Calculations on SrRhAuGa$_{2}$ intermetallic (P4/nmm) with r2SCAN yield a lightness (L*) of 84, a CIELAB a* of -4, a CIELAB b* (+ yellow, − blue) of 8 and a CIELAB chroma of 9. With r2SCAN, we obtain for platinum indium germanide (Pt$_{3}$In$_{2}$Ge) (Cmcm) a lightness (L*) of 79, a CIELAB a* of 1, a CIELAB b* (+ yellow, − blue) of 4 and a CIELAB chroma of 4. Calculations on C14 Be$_{2}$V with r2SCAN yield a lightness (L*) of 81, a CIELAB a* of -2, a CIELAB b* (+ yellow, − blue) of 2 and a CIELAB chroma of 3. With r2SCAN, we obtain for La2NiGe3 (Fmmm) a lightness (L*) of 75, a CIELAB a* of 0.00, a CIELAB b* (+ yellow, − blue) of 5 and a CIELAB chroma of 5. With r2SCAN, we obtain for Sr$_{3}$Pd$_{3}$Ga$_{2}$ intermetallic (Cmcm) a lightness (L*) of 81, a CIELAB a* of -1, a CIELAB b* (+ yellow, − blue) of 9 and a CIELAB chroma of 9. With r2SCAN, we obtain for Dy (Im-3m) a lightness (L*) of 73, a CIELAB a* of 1, a CIELAB b* (+ yellow, − blue) of -4 and a CIELAB chroma of 4. Calculations on ScSe (scandium monoselenide) (P6$_{3}$/mmc) with r2SCAN yield a lightness (L*) of 79, a CIELAB a* of -7, a CIELAB b* (+ yellow, − blue) of 56 and a CIELAB chroma of 56. With r2SCAN, we obtain for Y$_{6}$Au$_{5}$Zn intermetallic (Cmmm) a lightness (L*) of 71, a CIELAB a* of 1, a CIELAB b* (+ yellow, − blue) of 6 and a CIELAB chroma of 6. With r2SCAN, we obtain for palladium platinum boride (PdPtB) (Fdd2) a lightness (L*) of 76, a CIELAB a* of 3, a CIELAB b* (+ yellow, − blue) of 5 and a CIELAB chroma of 5. With r2SCAN, we obtain for yttrium niobium manganese silicide (Y$_{2}$NbMnSi$_{2}$) (P$\bar{4}$m2) a lightness (L*) of 74, a CIELAB a* of -1, a CIELAB b* (+ yellow, − blue) of -1 and a CIELAB chroma of 1. Calculations on Ti$_{4}$ZnAl$_{11}$ intermetallic (P4mm) with r2SCAN yield a lightness (L*) of 80, a CIELAB a* of -3, a CIELAB b* (+ yellow, − blue) of 5 and a CIELAB chroma of 6. Calculations on barium lanthanum manganese oxide (BaLaMn$_{2}$O$_{5}$) (P4/mmm) with r2SCAN+U yield a lightness (L*) of 40, a CIELAB a* of -2, a CIELAB b* (+ yellow, − blue) of -9 and a CIELAB chroma of 9. Calculations on Ag$_{4}$Au$_{3}$In intermetallic (C2/m) with r2SCAN yield a lightness (L*) of 91, a CIELAB a* of 1, a CIELAB b* (+ yellow, − blue) of 13 and a CIELAB chroma of 13. With r2SCAN, we obtain for Ca2Ga3Si (Pmm2) a lightness (L*) of 75, a CIELAB a* of -9, a CIELAB b* (+ yellow, − blue) of 1 and a CIELAB chroma of 9. Calculations on iron rhodium gallium silicide (Fe$_{4}$Rh$_{2}$GaSi) (P$\bar{4}$m2) with r2SCAN yield a lightness (L*) of 80, a CIELAB a* of 1, a CIELAB b* (+ yellow, − blue) of 10 and a CIELAB chroma of 10. With r2SCAN, we obtain for Ca2YCu9 (P63/mmc) a lightness (L*) of 83, a CIELAB a* of 1, a CIELAB b* (+ yellow, − blue) of 8 and a CIELAB chroma of 8. With r2SCAN, we obtain for TiZnSn intermetallic (Amm2) a lightness (L*) of 77, a CIELAB a* of -2, a CIELAB b* (+ yellow, − blue) of 3 and a CIELAB chroma of 4. With r2SCAN, we obtain for La5AgGa4 (P4/mmm) a lightness (L*) of 83, a CIELAB a* of -2, a CIELAB b* (+ yellow, − blue) of 1 and a CIELAB chroma of 2. Calculations on Mg$_{2}$Pd$_{9}$Ag intermetallic (P4/mmm) with r2SCAN yield a lightness (L*) of 82, a CIELAB a* of 3, a CIELAB b* (+ yellow, − blue) of 0.00 and a CIELAB chroma of 3. Calculations on Fe$_{2}$MnAl intermetallic (Immm) with r2SCAN yield a lightness (L*) of 80, a CIELAB a* of 1, a CIELAB b* (+ yellow, − blue) of 3 and a CIELAB chroma of 3. With r2SCAN, we obtain for ScCoAl$_{4}$ intermetallic (Cmcm) a lightness (L*) of 80, a CIELAB a* of 0.00, a CIELAB b* (+ yellow, − blue) of 0.00 and a CIELAB chroma of 0.00. Calculations on Sc$_{4}$Cu$_{2}$AuZn intermetallic (R$\bar{3}$m) with r2SCAN yield a lightness (L*) of 68, a CIELAB a* of 6, a CIELAB b* (+ yellow, − blue) of 4 and a CIELAB chroma of 7. With r2SCAN+rVV10, we obtain for cesium silver iodide (Cs$_{3}$Ag$_{2}$I$_{7}$) (I4/mmm) a lightness (L*) of 25, a CIELAB a* of 24, a CIELAB b* (+ yellow, − blue) of -10 and a CIELAB chroma of 26. With r2SCAN, we obtain for Y2RuSn2 (C2/m) a lightness (L*) of 74, a CIELAB a* of 2, a CIELAB b* (+ yellow, − blue) of 5 and a CIELAB chroma of 6. With r2SCAN, we obtain for Sr$_{2}$Zn$_{3}$Al intermetallic (Fmmm) a lightness (L*) of 85, a CIELAB a* of -3, a CIELAB b* (+ yellow, − blue) of 26 and a CIELAB chroma of 26. Calculations on MgNiAl$_{4}$ intermetallic (Cmcm) with r2SCAN yield a lightness (L*) of 87, a CIELAB a* of 0.00, a CIELAB b* (+ yellow, − blue) of -1 and a CIELAB chroma of 1. With r2SCAN, we obtain for BaCu2P4 (Fddd) a lightness (L*) of 71, a CIELAB a* of -1, a CIELAB b* (+ yellow, − blue) of 0.00 and a CIELAB chroma of 1. With r2SCAN, we obtain for Ho$_{2}$Al intermetallic (Pnma) a lightness (L*) of 78, a CIELAB a* of -2, a CIELAB b* (+ yellow, − blue) of 4 and a CIELAB chroma of 5. With r2SCAN, we obtain for sodium calcium tantalum oxide (Na$_{2}$Ca$_{2}$Ta$_{3}$O$_{10}$) (I4/mmm) a lightness (L*) of 30, a CIELAB a* of -3, a CIELAB b* (+ yellow, − blue) of -7 and a CIELAB chroma of 7. With r2SCAN, we obtain for Ca5Sn3 (I4/mcm) a lightness (L*) of 79, a CIELAB a* of -4, a CIELAB b* (+ yellow, − blue) of 3 and a CIELAB chroma of 5. Calculations on Rh3Sn2 (P-3m1) with r2SCAN yield a lightness (L*) of 77, a CIELAB a* of -1, a CIELAB b* (+ yellow, − blue) of 4 and a CIELAB chroma of 4. Calculations on Nb$_{2}$CS MAX phase with r2SCAN yield a lightness (L*) of 82, a CIELAB a* of 1, a CIELAB b* (+ yellow, − blue) of 23 and a CIELAB chroma of 23.